Calculated properties

r2SCAN+U predicts that BMgO4V in Cmcm, #63 has an average on-site plus induced spin moment μ_s per V of 2 μB.
r2SCAN meta-GGA predicts that Ba8N7Ni6 in C2/c, #15 has an effective mass of electrons at an angle of 8° to the crystallographic c axis of 2.3 m_0, a conduction-band effective mass along b of 4.0 m_0 and an electron eff. mass (8° off the (100) normal) of 9.7 m_0.
r2SCAN meta-GGA gives Au6ScZr in Pmm2, #25 a cell volume per atom of 18.1 Å3/atom.
HSE06 hybrid DFT predicts that ordered PbS0.25Se0.5Te0.25 in R3m, #160 (remark: without LO-TO splitting) has a highest-frequency Γ mode without LO–TO splitting of 200 cm^-1.
r2SCAN meta-GGA gives a (110) slab of Ru2YZn20 in Fd-3m, #227 (half a layer of RuZn termination above 2 Zn) an outward shift δz of outer Ru atoms with respect to mid-slab of -0.12 angstrom and an outward shift δz of outer Zn atoms with respect to mid-slab of -0.46 angstrom.
r2SCAN meta-GGA gives LaPdSr2 in Cmcm, #63 a mean Bader atomic volume of strontium of 27.2 Å³, a mean Bader atomic volume of lanthanum of 52.5 Å³ and a mean Bader atomic volume of palladium of 44.7 Å³.
r2SCAN+U predicts that MgZnNiF6 in P-31c has a single-crystal elastic constant C11 of 184 GPa, a single-crystal elastic constant C12 of 90.0 GPa, a single-crystal elastic constant C13 of 85.5 GPa, a single-crystal elastic constant C33 of 132 GPa, a single-crystal elastic constant C44 of 64.1 GPa and a single-crystal elastic constant C15 of 1.8 GPa.
MS-B86bl predicts that L12 Ni3Sn in Pm-3m (-1.2% uniaxial strain along [001]) (remark: doubtful: the average over energy may be far from the value at the Fermi level itself, and can even change the other way) has a mean density of states in a window of roughly ±0.2 eV centred on E_F of 0.661 states/eV per atom.
r2SCAN meta-GGA predicts that the V 2p core level of VFe in Pm-3m (reference: vanadium, in space group 229) has a binding energy relative to the Fermi level of 512.72 eV, a core-level shift of 0.62 eV, a core-level shift excluding final-state screening of 0.73 eV and a screening contribution to the core-level shift of -0.11 eV.
r2SCAN + spin-orbit coupling gives electrons in SrAlH5 in Pbcm a thermoelectric power at 600 K and a carrier density of 1e+18 cm⁻³ of -556 μV/K, a thermoelectric power at 600 K and a carrier density of 1e+19 cm⁻³ of -358 μV/K, a thermoelectric power at 600 K and a carrier density of 1e+20 cm⁻³ of -173 μV/K and a thermoelectric power at 600 K and a carrier density of 1e+21 cm⁻³ of -54 μV/K.
r2SCAN meta-GGA gives Au3Bi2K3 in R-3m, #166 a r2SCAN gap without SOC of 0.98 eV.
r2SCAN meta-GGA predicts that BiKO2 in C2/c, #15 has a ΔE_f of -1.50 eV per atom.
r2SCAN meta-GGA gives Ag5Mg2Sn2 in Amm2, #38 a V_zz(Mg) of -0.34 ×10²¹ V/m², a η of the EFG at Mg of 0.94, a magnitude of C_Q(Mg) of 1.64 MHz and a highest nuclear quadrupole resonance frequency of magnesium of 0.437 MHz.
r2SCAN meta-GGA gives ScAu2In2 in Pmmn an In 5p electron count per atom (filled states) of 2.3 and a DOS-weighted average of E − E_F over occupied In 5p states of -3.39 eV.
r2SCAN+rVV10 predicts that C9H15NO7 in Cc, #9 has a calculated band gap of 5.21 eV.
r2SCAN with HSE06 band edges predicts that N on O's site in Sr2TiO(PO4)2 in Cc (site 4a at 0.38 0.13 0.29) has a no. of unpaired electrons for defect charge +3 of 0.00, a no. of unpaired electrons for defect charge +2 of 1, a no. of unpaired electrons for defect charge +1 of 0.00 and a no. of unpaired electrons for defect charge -1 of 0.00.